Computed values

tetragonal Y2ZrInC (P4/mmm, no. 123)
functional: r²SCAN
E_hull: 87 meV atom⁻¹
cohesion energy: 5.42 eV atom⁻¹
N(EF): 0.41 per eV per atom
Sommerfeld parameter γ from the bare DOS at EF: 4.85 mJ/(mol K²)
density: 5.97 g/cm3

tetragonal Ti12PdZn3 (P4/mmm, no. 123)
functional: r²SCAN
E_hull: 58 meV atom⁻¹
cohesion energy: 4.18 eV atom⁻¹
N(EF): 0.92 per eV per atom
Sommerfeld parameter γ from the bare DOS at EF: 34.7 mJ/(mol K²)
density: 5.61 g/cm3

trigonal ordered Sc0.5Al0.5N (P-3m1, no. 164)
functional: PET-OMAD-S (machine-learned potential)
frequency of the lowest Γ-point optical mode (negative values denote imaginary frequencies): 121.7 cm^-1
linear CTE α_avg (300 K): 8.619 ppm/°C
macroscopic Grüneisen parameter at 300 K: 1.838
heat capacity Cp at 300 K: 36.76 J/(mol K)
standard entropy at 298.15 K: 29.02 J/(mol K)

hexagonal La6AlSb2 (P-62m, no. 189)
functional: r²SCAN+rVV10
E_hull: 22 meV atom⁻¹
cohesion energy: 4.67 eV atom⁻¹
N(EF): 0.51 per eV per atom
Sommerfeld parameter γ from the bare DOS at EF: 10.89 mJ/(mol K²)
density: 6.11 g/cm3
formation energy per atom including spin-orbit coupling: -0.818 eV atom⁻¹

orthorhombic Dy2MgS4 (Cmc21, no. 36)
functional: r²SCAN, harmonic
ω_upper/ω_lower of the lowest phonon gap (r2SCAN, 1 if none): 1
zero-point energy (r2SCAN): 36.3 meV atom⁻¹
entropy of lattice vibrations at 298 K at the r2SCAN level: 213.5 J/(mol K)

Mg6Ga2N (Fm-3m)
functional: r²SCAN
frequency of the lowest Γ-point optical mode (negative values denote imaginary frequencies): 84.28 cm^-1
linear CTE α_avg (300 K): 18.04 ppm/°C
macroscopic Grüneisen parameter at 300 K: 1.538
heat capacity Cp at 300 K: 207.99 J/(mol K)
standard entropy at 298.15 K: 254.52 J/(mol K)

cubic La3FeSb (Pm-3m, no. 221)
functional: r²SCAN+rVV10
E_hull: 174 meV atom⁻¹
cohesion energy: 4.56 eV atom⁻¹
N(EF): 0.70 per eV per atom
Sommerfeld parameter γ from the bare DOS at EF: 8.25 mJ/(mol K²)
density: 7.05 g/cm3
formation energy per atom including spin-orbit coupling: -0.479 eV atom⁻¹

tetragonal Cu7Ag (I4/mmm, no. 139)
functional: r²SCAN
molar heat capacity at constant volume at 50 K: 54.4 J/(mol K)
molar heat capacity at constant volume at 100 K: 130.4 J/(mol K)
molar heat capacity at constant volume at 200 K: 177.6 J/(mol K)
molar heat capacity at constant volume at 298 K: 188.8 J/(mol K)
molar heat capacity at constant volume at 600 K: 196.8 J/(mol K)
molar heat capacity at constant volume at 1000 K: 198.4 J/(mol K)

orthorhombic Sr3Cu9Si2 (Immm, no. 71)
functional: r²SCAN
E_hull: 86 meV atom⁻¹
cohesion energy: 3.68 eV atom⁻¹
N(EF): 0.35 per eV per atom
Sommerfeld parameter γ from the bare DOS at EF: 11.6 mJ/(mol K²)
density: 5.80 g/cm3

tetragonal Ti4NO (I41md, no. 109)
functional: PBEsol+DMFT
Sommerfeld coefficient γ: 8.712 mJ/(mol K²)

monoclinic Ta2CrMn2Re (C2/m, no. 12)
functional: PBEsol+DMFT
Sommerfeld coefficient γ: 51.978 mJ/(mol K²)

rhombohedral NbW2Fe9 (R-3m, no. 166)
functional: r²SCAN
E_hull: 191 meV atom⁻¹
cohesion energy: 5.19 eV atom⁻¹
N(EF): 0.87 per eV per atom
Sommerfeld parameter γ from the bare DOS at EF: 24.5 mJ/(mol K²)
density: 10.29 g/cm3
formation energy per atom including spin-orbit coupling: 0.177 eV atom⁻¹

rhombohedral Mg4Pd5Sn4 (R3m, no. 160)
functional: r²SCAN
E_hull: 1 meV atom⁻¹
cohesion energy: 3.70 eV atom⁻¹
N(EF): 0.40 per eV per atom
Sommerfeld parameter γ from the bare DOS at EF: 12.2 mJ/(mol K²)
density: 7.21 g/cm3
formation energy per atom including spin-orbit coupling: -0.593 eV atom⁻¹

tetragonal Fe2CoInN (P4/mmm, no. 123)
functional: r²SCAN
E_hull: 161 meV atom⁻¹
cohesion energy: 4.24 eV atom⁻¹
N(EF): 0.44 per eV per atom
Sommerfeld parameter γ from the bare DOS at EF: 5.25 mJ/(mol K²)
density: 8.54 g/cm3

orthorhombic Mo2Co5Pt (Amm2, no. 38)
functional: PBEsol+DMFT
Sommerfeld coefficient γ: 38.744 mJ/(mol K²)

orthorhombic Ir2S3 (Pbcn, no. 60)
functional: r²SCAN
molar heat capacity at constant volume at 50 K: 17.0 J/(mol K)
molar heat capacity at constant volume at 100 K: 47.0 J/(mol K)
molar heat capacity at constant volume at 200 K: 88.5 J/(mol K)
molar heat capacity at constant volume at 298 K: 105.5 J/(mol K)
molar heat capacity at constant volume at 600 K: 119.5 J/(mol K)
molar heat capacity at constant volume at 1000 K: 123.0 J/(mol K)
measured: heat capacity = 26.122 cal/(mol K) (298 K)